KHf2N3 in #139 / r2SCAN meta-GGA / ρ 7.93 g/cm^3 / cohesive energy per atom 6.26 eV/atom
Au2Ga2Te in #139 / DFT (PBEsol) / total magnetic moment per atom 0.00 μB/atom